Calculated properties

At the DFT (r2SCAN) level, the (100) surface plane of zircon-type VLuO$_4$ (space group I4$_1$/amd, #141) (O termination above LuVO$_2$, from the bulk band edges) shows a surface ionization energy of 8.1 eV.
According to r²SCAN with HSE06 band edges, Ni on Ca's site in SrCa2O3 (space group P-3m1) (in the growth that favours it most) has a formation energy with Fermi level at valence band top (charge +2) of -0.45 eV, a formation energy with Fermi level at valence band top (charge +1) of 0.21 eV, a formation energy with Fermi level at valence band top (charge 0) of 1.23 eV, a formation energy with Fermi level at valence band top (charge -1) of 4.98 eV and a formation energy with Fermi level at valence band top (charge -2) of 9.48 eV.